Calculated properties

r2SCAN+rVV10 predicts that monoclinic cerium plutonium bromide CePuBr5 (P2_1/m, #11) has an energy above the convex hull of 2 meV atom⁻¹, a crystal binding energy relative to isolated atoms of 4.24 eV per atom, a DOS at the Fermi level of 0.35 per eV per atom, a bare electronic specific heat coefficient γ of 5.74 mJ/(mol K²) and a density of 5.90 g/cc.